Q: What does DFT-r2SCAN give for Pd4PtInGe (P4/mmm) (remark: metallic, and in good metals electrons carry most of the heat)?
A: The K/G is 2.93, the longitudinal sound velocity is 4.56 km/s, the transverse wave speed cT is 2.21 km/s, the mean acoustic wave velocity is 2.48 km/s, the Debye temp. is 292 K and the lower limit of lattice thermal conductivity is 0.78 W/m-K.

Task: estimate the DFT-r2SCAN result for a neutral tin vacancy defect (VSn) in Ba5Al5Sn (#187) (Sn-rich chemical potentials).
Answer: E_f (unrelaxed) 2.50 eV

Q: What does DFT-HSE06 give for GdCo2B2 (#139) (remark: doubtful: it includes the strain energy of another functional's geometry)?
A: The ΔHf is -0.3 eV/atom.

Task: estimate the DFT-HSE06 result for Zr4Nb4Al3Ga (#38).
Answer: lowest zone-center optical phonon frequency (negative if imaginary) 16.26 1/cm

Q: What does r2SCAN+U give for Sr3LaFe2O8 (#38)?
A: The max. atomic-sphere spin moment ms is 3.79 μ_B.

Task: estimate the r2SCAN-L result for TaSb (#198) (at the lattice parameters of ScSb).
Answer: density of states within about 0.2 eV of the Fermi energy 1.090 states/eV per atom

Task: estimate the OFR2 result for Nb3Ru (#63) (under biaxial strain of +3% in the (001) plane, other dimensions fixed).
Answer: density of states within about 0.2 eV of the Fermi energy 0.625 states/eV per atom

Task: estimate the DFT-r2SCAN result for La2RhAgIn (P21/m).
Answer: ΔHf -0.6 eV/atom